Simulation summary

- monoclinic Ag2AlCr2S6 (C2/m): r²SCAN occupied S 3p band centre relative to E_F -2.97 eV